Simulation summary

crystal  functional  unit cell volume (Z = 2) [Å³]
permingeatite (Cu$_3$SbSe$_4$)  HSE06  367.0